First-principles data

VWO5 (space group Amm2), on the lattice of RuWO5 / DFT-r2SCAN / lowest zone-center optical phonon frequency (negative if imaginary): -559.6 cm^-1
KAuO2 (space group Pmmm), electrons / r²SCAN + SOC / Seebeck coefficient α for a doping density of 1e+18/cm³ at 600 K: -669 μV/K / Seebeck coefficient α for a doping density of 1e+19/cm³ at 600 K: -471 μV/K / Seebeck coefficient α for a doping density of 1e+20/cm³ at 600 K: -279 μV/K / Seebeck coefficient α for a doping density of 1e+21/cm³ at 600 K: -125 μV/K
LiYbW2O8 (space group P2/c) / PBE+U / net magnetization: 0.08 μB per atom
cubic lithium(111)/hexagonal AlTi4N3(0001) interface / r²SCAN+rVV10 / work of separation W_sep: 2.23 J m-2 / closest atomic contact across the interface: 2.85 Å / contact potential difference: -2.00 eV
calcite-type iron borate, start: r²SCAN / spin-polarised G₀W₀@r²SCAN (with PBEsol+U's spin-orbit coupling added) / G0W0 quasiparticle band gap including spin-orbit coupling (r2SCAN starting point): 3.26 eV / exchange splitting of the conduction band edge from G0W0 on top of r2SCAN including spin-orbit coupling: 0.00 eV / E(lowest empty d) − E_CBM (G₀W₀/r²SCAN + SOC): 0.00 eV
GeNb2O6 (space group Cc), hole carriers / r²SCAN + SOC / Seebeck coefficient α for a doping density of 1e+18/cm³ at 900 K: 744 μV/K / Seebeck coefficient α for a doping density of 1e+19/cm³ at 900 K: 546 μV/K / Seebeck coefficient α for a doping density of 1e+20/cm³ at 900 K: 348 μV/K / Seebeck coefficient α for a doping density of 1e+21/cm³ at 900 K: 155 μV/K
Cu3SnF8 (space group C222) / DFT-r2SCAN / magnitude of the Cu spin magnetic moment with spin-orbit coupling: 0.29 μB / net spin moment μS from a spin-orbit calculation: 0.99 μB per formula unit
Ag2GaBS4 (space group I-4) / r²SCAN shifted to the HSE06 gap / static refractive index n(0): 2.51 / optical dielectric constant: 6.31 / n(589 nm): 2.65 / optical birefringence (λ → ∞): 0.068 / birefringence Δn at 589 nm: 0.071 / Vd: 13
SrHgSi (space group P6_3/mmc), [0001] axis strained uniaxially by +2.4% / DFT-r2SCAN / lattice constant c: 9.211 Å / density ρ: 6.576 g/cm³ / average nearest-neighbor distance ⟨dNN⟩: 2.876 Å
BaAgScS3 (space group Pnma), substitutional F impurity at the S site (F_S), 4c position, (x, y, z) = (0.41, 0.25, 0.07), growth chemical potentials minimizing the defect's E_form / r²SCAN with HSE06 band edges / E_form (EF at midgap): 1.36 eV
RbCO3 (space group C2/c) / DFT-r2SCAN / average electron effective mass: 5.80 m_0
TlYSeS (space group P-6m2) / r²SCAN+rVV10 shifted to the HSE06 gap / calculated E_onset − Eg: 1.38 eV / absorption threshold for vertical transitions at α = 10 μm⁻¹: 3.56 eV / coefficient of direct absorption for 589 nm light: 0.00 per μm / ideal solar cell efficiency η (thickness L = 0.5 μm, direct absorption): 1.5 %
Rb2TcH9 (space group P-62m) / DFT-r2SCAN / average electron effective mass: 3.30 m_0
LaY14Zr (space group P4/mmm) / DFT-r2SCAN / first-neighbor distance r(Y–Zr): 3.46 Å / NN Y–Y separation: 3.51 Å / first-neighbor distance r(La–Y): 3.56 Å
Cd2ScPd2 (space group C2/m) / DFT-r2SCAN / lowest zone-center optical phonon frequency (negative if imaginary): 73.16 cm^-1
InGe2TaO8 (space group I-4m2) / DFT-r2SCAN / hole Fröhlich mass: 3.8 m_0 / electron Fröhlich mass: 0.36 m_0